Computed values

| Compound | Space group | Method | Convex hull distance ΔE_hull [meV atom⁻¹] | E_coh per atom [eV per atom] | Density of states at the Fermi energy [per eV per atom] | Band value of the electronic specific heat coefficient [mJ/(mol K²)] | Mass density [g/cm³] | Formation energy per atom including spin-orbit coupling [eV per atom] |
|---|---|---|---|---|---|---|---|---|
| Au4 Cu1 Si3 Sr2 | P4̄m2, tetragonal | r2SCAN | 47 | 4.02 | 0.32 | 7.6 | 9.30 | -0.524 |